DFT results

We ran DFT-LDA on monoclinic ordered W$_{0.5}$Mo$_{0.5}$S$_{2}$ (Pm) and found that its volume of the unit cell is 206.7 Å³ and its number of atoms in the cell is 12.
When forsterite (dimagnesium silicate) (Pnma) is calculated with r²SCAN, the volume of the unit cell (28 atoms) is 289.2 Å³.
We ran AM05 on MgBi2HfO6 (R3) and found that its volume of the unit cell (hexagonal axes, Z = 3) is 406.0 Å³.
We ran r²SCAN on tetragonal H$_{5}$RhSr$_{2}$ (I4mm) and found that its volume of the unit cell is 220.3 Å³, its number of formula units Z is 2 and its volume per atom is 13.77 Å³.